r2SCAN+rVV10 run on In–Sb–Se glass (14 at.% In, 10 at.% Sb and 76 at.% Se) finished: mass per unit volume = 5.006 g/cm³, avg. bond length = 2.598 Å, energy of formation = -0.196 eV/atom